hexagonal perovskite Ba₅Nb₄O₁₅ | DFT (r2SCAN) | unit-cell volume (24 atoms) 345.7 Å³
Mn₂Pd₂B [Cmmm] | DFT (r2SCAN) | cell volume V 139.3 Å³ | number of formula units Z 2 | volume per atom 13.93 Å³
CsBrClF [P4mm] | DFT (r2SCAN) | conventional cell volume 128.9 Å³ | number of atoms in the cell 4
Ca₄CuSe₅ [Immm] | DFT (r2SCAN) | unit cell volume 490.1 Å³ | number of atoms in the cell 20 | volume per atom 24.51 Å³